Simulation summary

Crystal  Symmetry  System  Functional  Remark  Result
niobium monophosphide (NbP)  I4₁md  at T = 600 K  r2SCAN  -  percentage ratio of third-order to harmonic forces under classical thermal sampling 18; 4ph percentage of the scattering rate of heat-carrying modes 4; percentage contribution of tunneling to thermal conductivity 1
zinc blende cobaltous oxide  -  at T = 300 K  r2SCAN+U  -  percentage ratio of third-order to harmonic forces under classical thermal sampling 22; 4ph percentage of the scattering rate of heat-carrying modes 19; percentage contribution of tunneling to thermal conductivity 1
alpha-stannous sulfide  Pnma  at T = 300 K  r2SCAN+rVV10  -  percentage ratio of third-order to harmonic forces under classical thermal sampling 21; 4ph percentage of the scattering rate of heat-carrying modes 10; percentage contribution of tunneling to thermal conductivity 5
Na6CaI8  Fm-3m  at 300 K  r2SCAN+rVV10  -  percentage ratio of third-order to harmonic forces under classical thermal sampling 30; 4ph percentage of the scattering rate of heat-carrying modes 18; percentage contribution of tunneling to thermal conductivity 14
Ba2Mn2As2O  C2/m  at 300 K  r2SCAN  -  percentage ratio of third-order to harmonic forces under classical thermal sampling 20; 4ph percentage of the scattering rate of heat-carrying modes 13; percentage contribution of tunneling to thermal conductivity 3
BaCa(SeO4)2  R-3  at 300 K  r2SCAN  -  percentage ratio of third-order to harmonic forces under classical thermal sampling 16; 4ph percentage of the scattering rate of heat-carrying modes 16; percentage contribution of tunneling to thermal conductivity 21
PtIn₆Ga₂O₈  Fm3̄m  at T = 300 K  r2SCAN  -  percentage ratio of third-order to harmonic forces under classical thermal sampling 16; 4ph percentage of the scattering rate of heat-carrying modes 6; percentage contribution of tunneling to thermal conductivity 4
Ba5Ta4O15  P-3m1  at 300 K  r2SCAN  -  percentage ratio of third-order to harmonic forces under classical thermal sampling 15; 4ph percentage of the scattering rate of heat-carrying modes 8; percentage contribution of tunneling to thermal conductivity 13
beta-calcium chromite  -  at T = 600 K  r2SCAN+U  -  percentage ratio of third-order to harmonic forces under classical thermal sampling 19; 4ph percentage of the scattering rate of heat-carrying modes 6; percentage contribution of tunneling to thermal conductivity 8
Ca₃PI₃  I4₁32  at T = 600 K  r2SCAN+rVV10  -  percentage ratio of third-order to harmonic forces under classical thermal sampling 29; 4ph percentage of the scattering rate of heat-carrying modes 12; percentage contribution of tunneling to thermal conductivity 27
manganous sulfite (MnSO₃)  R3̄  at T = 300 K  r2SCAN+U  -  percentage ratio of third-order to harmonic forces under classical thermal sampling 14; 4ph percentage of the scattering rate of heat-carrying modes 8; percentage contribution of tunneling to thermal conductivity 20
Co₂Al₅  P6₃/mmc  at T = 300 K  r2SCAN  -  percentage ratio of third-order to harmonic forces under classical thermal sampling 14; 4ph percentage of the scattering rate of heat-carrying modes 4; percentage contribution of tunneling to thermal conductivity 6
InGeNbO₆  P4₂nm  at T = 600 K  r2SCAN  -  percentage ratio of third-order to harmonic forces under classical thermal sampling 19; 4ph percentage of the scattering rate of heat-carrying modes 8; percentage contribution of tunneling to thermal conductivity 17
Mn3Si2Te6  P-31c  at 600 K  r2SCAN+rVV10  -  percentage ratio of third-order to harmonic forces under classical thermal sampling 27; 4ph percentage of the scattering rate of heat-carrying modes 15; percentage contribution of tunneling to thermal conductivity 29
cobalt indate (CoIn₂O₄)  Fd3̄m  at T = 600 K  r2SCAN+U  -  percentage ratio of third-order to harmonic forces under classical thermal sampling 25; 4ph percentage of the scattering rate of heat-carrying modes 10; percentage contribution of tunneling to thermal conductivity 5
Ba₄YbRu₃O₁₂  Cm  at T = 600 K  r2SCAN  -  percentage ratio of third-order to harmonic forces under classical thermal sampling 24; 4ph percentage of the scattering rate of heat-carrying modes 19; percentage contribution of tunneling to thermal conductivity 38
lanthanum ultraphosphate (LaP₅O₁₄)  P2₁/c  at T = 300 K  r2SCAN  -  percentage ratio of third-order to harmonic forces under classical thermal sampling 13
wolframite-type manganese(II) molybdate  -  at T = 600 K  r2SCAN+U  -  percentage ratio of third-order to harmonic forces under classical thermal sampling 22; 4ph percentage of the scattering rate of heat-carrying modes 12; percentage contribution of tunneling to thermal conductivity 22
MnGa2Te3S  P1  at 600 K  r2SCAN+rVV10  -  percentage ratio of third-order to harmonic forces under classical thermal sampling 28; 4ph percentage of the scattering rate of heat-carrying modes 17; percentage contribution of tunneling to thermal conductivity 3
Dy₂O₂(CN₂)  P3̄m1  at T = 300 K  r2SCAN  -  percentage ratio of third-order to harmonic forces under classical thermal sampling 16; 4ph percentage of the scattering rate of heat-carrying modes 13; percentage contribution of tunneling to thermal conductivity 2
La₃MnGaSe₇  P6₃  at T = 600 K  r2SCAN+rVV10  -  percentage ratio of third-order to harmonic forces under classical thermal sampling 27; 4ph percentage of the scattering rate of heat-carrying modes 11; percentage contribution of tunneling to thermal conductivity 34
Y2HfS5  Pnma  at 300 K  r2SCAN  -  percentage ratio of third-order to harmonic forces under classical thermal sampling 15; 4ph percentage of the scattering rate of heat-carrying modes 3; percentage contribution of tunneling to thermal conductivity 9
L12 Mn₃Ir  -  at T = 600 K  r2SCAN  These force constants put the top of the spectrum at 283 cm⁻¹, where frozen waves give 303, so the fit is doubtful  percentage ratio of third-order to harmonic forces under classical thermal sampling 19; 4ph percentage of the scattering rate of heat-carrying modes 11; percentage contribution of tunneling to thermal conductivity 4
warwickite MgGaO(BO₃)  -  at T = 600 K  r2SCAN  -  percentage ratio of third-order to harmonic forces under classical thermal sampling 18; 4ph percentage of the scattering rate of heat-carrying modes 11; percentage contribution of tunneling to thermal conductivity 18
CaGe(PO₄)₂  C2/c  at T = 600 K  r2SCAN  -  percentage ratio of third-order to harmonic forces under classical thermal sampling 18; 4ph percentage of the scattering rate of heat-carrying modes 18; percentage contribution of tunneling to thermal conductivity 28
LiCaVO4  Cmcm  at 300 K  r2SCAN  -  percentage ratio of third-order to harmonic forces under classical thermal sampling 16; 4ph percentage of the scattering rate of heat-carrying modes 8; percentage contribution of tunneling to thermal conductivity 8
ordered Mg₀.₅Cd₀.₅Se₀.₅S₀.₅  R3m  at T = 300 K  r2SCAN+rVV10  -  percentage ratio of third-order to harmonic forces under classical thermal sampling 22; 4ph percentage of the scattering rate of heat-carrying modes 21; percentage contribution of tunneling to thermal conductivity 1
BaAgB₉O₁₅  R3c  at T = 300 K  r2SCAN  -  percentage ratio of third-order to harmonic forces under classical thermal sampling 12
cubic trizinc dinitride  -  at T = 300 K  r2SCAN  -  percentage ratio of third-order to harmonic forces under classical thermal sampling 21; 4ph percentage of the scattering rate of heat-carrying modes 9; percentage contribution of tunneling to thermal conductivity 25
SrGa2P2  R-3m  at 300 K  r2SCAN  -  percentage ratio of third-order to harmonic forces under classical thermal sampling 18; 4ph percentage of the scattering rate of heat-carrying modes 7; percentage contribution of tunneling to thermal conductivity 1
Ba₂SrSi₆O₁₂N₂  P3̄  at T = 300 K  r2SCAN  -  percentage ratio of third-order to harmonic forces under classical thermal sampling 14; 4ph percentage of the scattering rate of heat-carrying modes 7; percentage contribution of tunneling to thermal conductivity 13
cubic perovskite barium ruthenium trioxide  Pm3̄m  at T = 300 K  r2SCAN  -  percentage ratio of third-order to harmonic forces under classical thermal sampling 19; 4ph percentage of the scattering rate of heat-carrying modes 9; percentage contribution of tunneling to thermal conductivity 4